First-principles data

crystal  space group  method  result
CuNpI6  C2/m  r2SCAN+U+rVV10  density 5.73 g cm⁻³
Au5BO4  P21/c  r2SCAN  density 11.98 g cm⁻³; energy relative to the most stable decomposition products 66 meV/atom; cohesive energy per atom 4.10 eV per atom; electronic density of states at the Fermi level N(EF) 0.12 per eV per atom